Calculations on ReAl2 (P63/mmc) with PET-OMat-S (machine-learned potential) yield a lowest optical-branch frequency at the BZ center (negative for an imaginary mode) of 111.2 cm⁻¹.